DFT (r2SCAN) gives Li2InGaS4 (I-4) (under 8 GPa) a volume of 18.7 Å³/atom. r2SCAN+U predicts that Sr2ScWO6 (P21/c) has a sizes of spin moments (with spin-orbit coupling, W) of 0.40 μB. DFT (r2SCAN) gives Na2Pb2S3 (C2/m) (+1.5% uniaxial deformation along [001]) a lowest optical phonon at the zone centre (negative if imaginary) of 34.30 cm⁻¹, a mean electronic relative permittivity of 5.845 and a long-wavelength refractive index (mean over directions) of 2.418. hybrid DFT (HSE06) predicts that a (001)-oriented surface of LuMoO4Br (P-1) (terminated by O over Br and Mo, from the bulk band edges) has a surface electron affinity of 5.39 eV. DFT (r2SCAN) gives Zr2PdGa (Amm2) a quadrupole coupling size (Ga) of 27.5 MHz and a highest NQR line (Ga) of 13.8 MHz. DFT (r2SCAN) predicts that CuRh2Te4 (Fd-3m) has a net moment of 0.00 μB/atom. HSE06+D3 gives MgSeS (R3m) a calculated band gap of 1.35 eV. DFT (r2SCAN) predicts that ScTi2Ir9 (P4/mmm) has a mean Bader charge (Sc) of 1.64 e, a mean Bader charge (Ti) of 1.64 e and a mean Bader charge (Ir) of -0.55 e. DFT (r2SCAN) predicts that Co3Ir (P2/m) has a density of 13.00 g/cm³, a cohesive energy of 5.28 eV/atom and a states at Fermi level of 0.91 per eV per atom. DFT (r2SCAN) predicts that DyPtBi (F-43m) has an absorption of a small sphere in water (400 to 700 nm) of 11 μm²/μm³ and an absorption of a small sphere in water (700 to 1350 nm) of 2.4 μm²/μm³. r2SCAN+rVV10 predicts that Sc2TiSnO6 (Ibca) has an energy of formation of -3.05 eV/atom. BEEF-vdW predicts that IrCo2Pt2 (P4/n) (with the lattice vectors of IrCo2Ni2) has a density of states within about 0.4 eV of the Fermi level of 1.194 states/eV per atom, a spin polarisation near the Fermi level of -4.42 % and a largest spin moment on one atom of 1.285 μB.